| crystal | space group | case | theory | remark | result | lab value |
|---|---|---|---|---|---|---|
| BiLuSe$_3$ | R3m, #160 | - | r2SCAN shifted to the HSE06 gap + SOC | - | calculated absorption onset relative to the band gap 0.03 eV; lowest photon energy with direct absorption coefficient α$_{dir}$ ≥ 10 μm⁻¹ 1.67 eV; linear absorption coefficient (direct transitions, 589 nm) 15 per μm; ideal solar cell efficiency η (thickness L = 0.5 μm, direct absorption) 22.8 % | - |
| Cs$_2$SeBr$_4$ | I4/mmm, #139 | - | r2SCAN+rVV10 | - | ΔE$_{hull}$ 59 meV per atom; E$_{coh}$ 2.70 eV atom⁻¹; density ρ 3.83 g/cc | - |
| C$_{11}$H$_{10}$CdN$_2$O$_5$ | P-1, #2 | - | r2SCAN+rVV10 | - | cell volume per atom 9.7 A^3/atom | - |
| AlPt$_4$La | Cmmm, #65 | - | DFT (r2SCAN) | - | average QTAIM charge of La 1.73 e; average QTAIM charge of Pt -0.95 e; average QTAIM charge of Al 2.07 e | - |
| CaF2 | Fm-3m | La on Ca's site next to O on F's site | DFT (r2SCAN) | the host may rearrange around La_Ca–O_F(-2) | metastable transition level ε(−1/−2) measured from the VBM 8.10 eV | - |
| MgLi$_2$Si | P-43m, #215 | free holes | r2SCAN + SOC | The undoped crystal's own electrons and holes change the coefficient by 10 μV/K or more up to 10¹⁹ per cm³ at 600 K and up to 10²⁰ at 900 K, and the second set's often at heavier doping and lower temperature too. Those values hang on the gap, and on giving electrons and holes the same relaxation time. r2SCAN usually makes a gap too narrow. HSE06 gives these bands a gap of 0.49 eV | Seebeck coefficient S at T = 900 K and doping concentration 1e+18 cm⁻³ 94 uV/K; Seebeck coefficient S at T = 900 K and doping concentration 1e+19 cm⁻³ 145 uV/K; Seebeck coefficient S at T = 900 K and doping concentration 1e+20 cm⁻³ 274 uV/K; Seebeck coefficient S at T = 900 K and doping concentration 1e+21 cm⁻³ 126 uV/K | - |
| Al$_2$PtPd$_3$La$_2$ | P3m1, #156 | - | DFT (r2SCAN) | - | (ρλ)_max (worst transport axis) 20.5 ×10⁻¹⁶ Ω m² | - |
| Nb2PtAu | I4/mmm | - | N12 | - | electronic DOS in a window of about ±0.2 eV centered on the Fermi energy 0.697 states/eV per atom; avg. Fermi velocity v$_F$ 5.438 10⁵ m/s | - |
| GaInPdSr | R3m, #160 | - | DFT (r2SCAN) | - | EFG tensor eigenvalue V$_{zz}$ for Ga 10.7 ×10²¹ V/m²; asymmetry parameter η of the Ga EFG tensor 0.00; unsigned quadrupole coupling constant (QCC) of Ga 44.4 MHz; max. NQR freq. (Ga) 22.2 MHz | - |
| Sr$_2$Ge$_2$Bi | P4/mbm, #127 | - | r2SCAN+rVV10 | - | absorption cross section per unit volume of a small sphere in water from 400 to 700 nm 14 μm²/μm³; absorption cross section per unit volume of a small sphere in water from 700 to 1350 nm 7.8 μm²/μm³ | - |
| Ga$_2$ZnAgY | I-4m2, #119 | - | DFT (r2SCAN) | metallic, and in good metals electrons carry most of the heat | B/G ratio 2.12; longitudinal sound velocity 4.52 km s⁻¹; transverse wave speed c$_T$ 2.43 km s⁻¹; average sound speed v$_{avg}$ 2.71 km s⁻¹; Θ$_D$ 304 K; κ$_{ph}$,min 0.74 W m-1 K-1 | - |
| ordered SrTe$_{0.5}$Se$_{0.5}$ | P4/mmm, #123 | - | hybrid DFT (HSE06) | - | calculated E$_g$^dir 2.66 eV; calculated energy gap including spin-orbit interaction 2.41 eV; calculated minimum vertical band gap in the presence of SOC 2.41 eV | - |
| Na$_3$PS$_4$ | Pmn2$_1$, #31 | - | MACE-MPA-0 (machine-learned potential) | - | ΔE$_f$ -0.86 eV atom⁻¹ | - |
| Pu$_3$NpCs$_3$Te$_8$ | R-3m, #166 | - | r2SCAN+rVV10 | - | E$_{coh}$ 3.94 eV atom⁻¹; density ρ 6.20 g/cc; ΔH$_f$ (incl. SOC) -1.351 eV atom⁻¹ | - |
| monoclinic As$_2$Se$_3$ | P2$_1$/c, #14 | - | r2SCAN+rVV10 | - | density ρ 4.91 g/cc; E$_{hull}$ (compound itself excluded from the hull) -34 meV per atom; E$_{coh}$ 2.97 eV atom⁻¹ | density = 4.85 g/cm³ (monoclinic, single crystal, 293 K); As2Se3 (phase not stated): cohesive energy = 2.93 eV per atom (heats of formation) |
| ottemannite Sn2S3 | Pnma | - | AMSET without the carriers' screening of phonons (r2SCAN's bands fitted to HSE06's, with spin-orbit coupling) | - | p-type carrier mobility at 600 K computed with AMSET 7 cm² V⁻¹ s⁻¹; p-type PF_max (AMSET, 600 K) 6.4 μW/(cm K²); thermoelectric power from AMSET for 10¹⁹ holes/cm³ at 600 K 417 uV/K; figure of merit zT at 600 K and optimal hole doping, using an assumed value of κ$_l$ 0.31; μ$_h$ (AMSET, 600 K, second-best axis) 8 cm² V⁻¹ s⁻¹; intrinsic hole–polar-phonon scattering rate at 600 K 276.1 per ps | - |